Compound; Symmetry; Functional; Remark; Result
C16 Zr2Ni; I4/mcm; EAM (force field); -; "volume of the unit cell 213.4 Å³; number of formula units Z 4"
Mg3ZnS4; P-1; PBEsol; doubtful: it relaxed to a cell whose proportions differ from the given one's by over 8%; "conventional cell volume 135.9 Å³; number of atoms in the cell 8"
C14H14N8NiO2; #14; r2SCAN+rVV10; -; cell volume V (Z = 2) 736.3 Å³
LiMgPdSn intermetallic; #216; r2SCAN; -; "cell volume 269.0 Å³; number of formula units Z 4; volume per atom 16.81 Å³"